Calculated properties

trigonal SnS$_{2}$ (0001) deposited on rhombohedral InSe (0001) by r²SCAN+rVV10 => work of separation per unit area 0.219 J m-2, shortest interatomic distance across the interface 3.54 angstrom, dipole-induced potential shift at the interface -0.0300 eV
cubic La (111) contact to rhombohedral AgScO$_{2}$ (01$\bar{1}$2) by r²SCAN+rVV10 with HSE06 band edges (remark: this method failed a lab check: a barrier's change between two metals on one substrate) => n-type Schottky barrier height 0.71 eV, p-type Schottky barrier height 2.81 eV
Fe$_{12}$MgLi$_{11}$Se$_{12}$S$_{12}$ (space group C2, No. 5) by r²SCAN+rVV10 => density 3.46 g/cm³, energy relative to the most stable decomposition products 20 meV atom⁻¹, atomisation energy per atom 3.93 eV atom⁻¹, N(E$_{F}$) 0.25 per eV per atom
PdNi$_{4}$FeSb (space group P4/mmm, No. 123), lattice fixed to that of FePt$_{4}$PdSb by optPBE-vdW => density of states N(E) averaged over approximately E$_{F}$ ± 0.4 eV 0.895 states/eV per atom, highest spin magnetic moment among all atomic sites 3.171 Bohr magnetons
amorphous 43.1HfO$_{2}$·19.8Ta$_{2}$O$_{5}$·37.1SiO$_{2}$ by r²SCAN+rVV10 (remark: a learned potential made the glass) => density 6.420 g/cm³, elastic modulus (E) 91.815 GPa, mean number of nearest neighbours around a cation 5.299, average bond length 1.933 angstrom, ΔE$_{f}$ -3.217 eV atom⁻¹
Y$_{6}$C$_{2}$OS$_{3}$ (space group C2/m, No. 12) by r2SCAN => mean Bader basin volume V$_{Bader}$ of Y 14.4 Å^3, mean Bader basin volume V$_{Bader}$ of C 20.5 Å^3, mean Bader basin volume V$_{Bader}$ of O 15.8 Å^3, mean Bader basin volume V$_{Bader}$ of S 25.8 Å^3
Ti$_{3}$Se$_{5}$Te (space group P3m1, No. 156) by rVV10 => bulk modulus B 37 GPa
ZnLaSi (space group P$\bar{6}$m2, No. 187) by r2SCAN => formation energy from the elements -0.7 eV atom⁻¹
lutetium stannate (Lu$_{2}$Sn$_{2}$O$_{7}$) (space group Fd$\bar{3}$m, No. 227), Sn-on-Lu antisite ($\mathrm{Sn_{Lu}}$) by r²SCAN with HSE06 band edges => (+/-) defect level above the top of the valence band 2.98 eV, (+/-) defect level below the bottom of the conduction band 1.44 eV
HgAg$_{2}$GeTe$_{4}$ (space group I$\bar{4}$, No. 82), biaxially strained by -1.5% in the (001) plane by MACE-MPA-0 (machine-learned potential) => lowest optical-branch frequency at the BZ center (negative for an imaginary mode) 26.97 1/cm
IrFe$_{8}$Nb$_{3}$ (space group P3m1, No. 156) by r2SCAN => plasma frequency 2.07 eV, square root of the mean-square Fermi velocity 1.43 ×10⁵ m/s, ρ$_{0}$ × λ 18.3 ×10⁻¹⁶ Ω m², lowest plasma frequency ω$_{p}$ 1.76 eV, maximum plasma frequency 2.21 eV, figure of merit ρλ along the optimal transport axis 16.5 ×10⁻¹⁶ Ω m²
terbium oxyhydroxide (TbO(OH)) (space group P2$_{1}$/m, No. 11) by HSE06 (remark: 4f levels left out) => calculated electronic band gap 5.6 eV
yttrium molybdate (Y$_{2}$Mo$_{3}$O$_{12}$) (space group P$\bar{4}$2$_{1}$m, No. 113), Mo-site Co ($\mathrm{Co_{Mo}}$), Wyckoff 4e, x = 0.21, y = 0.71, z = 0.64 by HSE06 => (+/0) defect level above the top of the valence band 1.02 eV, (+/0) defect level below the bottom of the conduction band 4.00 eV, (0/-) defect level above the top of the valence band 1.73 eV, (0/-) defect level below the bottom of the conduction band 3.29 eV, (-/2-) defect level above the top of the valence band 2.62 eV, (-/2-) defect level below the bottom of the conduction band 2.40 eV
InMgYCl$_{6}$ (space group P$\bar{3}$1c, No. 163) by r²SCAN+rVV10 => electron effective mass 2.80 m_0
CoNaSeS (space group R3m, No. 160) by r2SCAN => distance to the convex hull 40 meV atom⁻¹, atomisation energy per atom 3.56 eV atom⁻¹, density 4.54 g/cm³
RbK2Au3P2 (space group R-3m) by r²SCAN+rVV10 => VB1–VB2 splitting 0.00 eV